We ran LDA on the (110) facet of Ti3GaO (Cmcm) (5.9 Å film) and found that its DOS near EF (about ±0.2 eV) is 1.032 states/eV per atom.